We ran GGA-PBE on InAs (Pm-3m) and found that its cell volume (Z = 1) is 45.80 Å³.
We ran MACE-MPA-0 (machine-learned potential) on MnIrBi3 intermetallic (Cmmm) (remark: doubtful: it relaxed to a cell whose proportions differ from the given one's by over 8%) and found that its cell volume (Z = 4) is 523.2 Å³.
We ran r2SCAN+rVV10 on Cs4As3 (Cmcm) and found that its cell volume is 1118 Å³, its number of formula units Z is 4 and its volume per atom is 39.94 Å³.
When lanthanum aluminum germanide (LaAlGe) (I41md) is calculated with r²SCAN, the cell volume (Z = 4) is 283.2 Å³.
We ran GGA-PBEsol on strontium hafnium niobium oxide (Sr2HfNbO6) (P4/mmm) and found that its cell volume (Z = 1) is 133.3 Å³.
We ran r2SCAN+rVV10 on La2BiS5 (P-1) and found that its cell volume is 398.9 Å³, its number of atoms in the cell is 16 and its volume per atom is 24.93 Å³.
When thallium copper telluride (TlCuTe) (P-6m2) is calculated with r2SCAN+rVV10, the cell volume (Z = 1) is 81.72 Å³.
We ran GGA-PBE on LaAgCu intermetallic (P-6m2) and found that its cell volume (3 atoms) is 69.71 Å³ and its volume per atom is 23.24 Å³.
When indium aluminum arsenide (In7AlAs8) (P-42m) is calculated with PBE+D3(BJ), the cell volume is 451.1 Å³ and the number of formula units Z is 1.
We ran r²SCAN on RbNa2Sc3Se6 (Cm) and found that its cell volume (Z = 2) is 603.7 Å³.
When Li2SnO3 (Cmc21) is calculated with PET-MAD-S 1.6 (machine-learned potential), the cell volume (24 atoms) is 286.5 Å³.
When tin lead sulfide (Sn3PbS8) (R-3) is calculated with HSE, the cell volume (hexagonal axes) is 961.9 Å³ and the number of formula units Z is 3.
When chalcopyrite AgAlS2 is calculated with PW91, the cell volume (16 atoms) is 351.0 Å³ and the volume per atom is 21.94 Å³.
When TaW7 intermetallic (P4/mmm) is calculated with r²SCAN, the cell volume (8 atoms) is 128.6 Å³ and the volume per atom is 16.08 Å³.
When gallium aluminum nitride (Ga2AlN3) (I-4m2) is calculated with PET-OMAD-S (machine-learned potential), the cell volume (Z = 2) is 133.0 Å³ and the volume per atom is 11.08 Å³.
We ran GGA-PBEsol on vanadium cobalt silicide (VCoSi) (F-43m) and found that its cell volume (Z = 4) is 154.3 Å³ and its volume per atom is 12.86 Å³.
We ran r2SCAN-L on Al4Sb3Se (Pmm2) and found that its cell volume is 180.6 Å³ and its number of atoms in the cell is 8.
When scandium platinum carbide (ScPtC2) (P4/nmm) is calculated with OFR2, the cell volume (Z = 2) is 98.16 Å³.
We ran r²SCAN on wolframite-type InVO4 and found that its cell volume is 131.8 Å³ and its number of atoms in the cell is 12.
When Cu9Mg2GaSn4Te16 (P-42m) is calculated with r2SCAN+rVV10, the cell volume (32 atoms) is 921.6 Å³.
When nickel platinum palladium silicide (NiPt2Pd3Si3) (Amm2) is calculated with PET-OMat-S (machine-learned potential), the cell volume (18 atoms) is 252.2 Å³.
When TaCu3Po2Se2 (Cmm2) is calculated with r2SCAN+rVV10, the cell volume is 395.8 Å³ and the number of formula units Z is 2.
We ran PET-OMAD-S (machine-learned potential) on Hg6S3Se2Te (Cm) and found that its cell volume is 669.4 Å³, its number of formula units Z is 2 and its volume per atom is 27.89 Å³.
We ran PET-MAD-S 1.6 (machine-learned potential) on Nb2MoW (Imm2) and found that its cell volume is 134.7 Å³ and its number of atoms in the cell is 8.